DFT results

hybrid DFT (HSE06) gives Si(V) in zircon scandium orthovanadate (remark: further charges may be stable) a zero-phonon line (ZPL) for electron capture at q = 0 of 3.54 eV, a lattice relaxation energy for electron capture by the 0 charge state of 1.25 eV, an average phonon energy for electron capture in charge state 0 of 66 meV, a HR factor S, lower limit (e⁻ capture, charge state 0) of 19.1, a classical barrier for nonradiative electron capture in the 0 charge state of 1.04 eV and a PL band maximum ħω_max for radiative capture of a CBM electron in charge state 0 of 2.29 eV.